Simulation summary

delafossite YCuO2 in R-3m, temperature: 300 by Boltzmann equation in PET-MAD, on a structure that the potential relaxed and DFT didn't -> κ$_C$/(κ$_P$ + κ$_C$) at room temperature (phonon BTE, ML potential) 0.51 %, 4-phonon scattering normalised by total scattering for heat-transporting modes at room temperature (phonon Boltzmann equation, MLFF) 16.2 %, mean free path above which phonons carry half of the heat at room temperature (Boltzmann transport, machine-learned potential) 159.0 nm, MLIP lattice thermal conductivity in the a direction at room temperature from the phonon BTE 19.44 W m⁻¹ K⁻¹, lattice contribution to the thermal conductivity along b at room temperature (Boltzmann transport, ML interatomic potential) 19.44 W m⁻¹ K⁻¹, κ$_L$,c(300 K) from MLIP + phonon BTE 25.87 W m⁻¹ K⁻¹